Calculated properties

According to r²SCAN, InNiO₃ (space group R3c) has a unit cell volume (hexagonal axes, Z = 6) of 315.6 Å³ and a volume per atom of 10.52 Å³.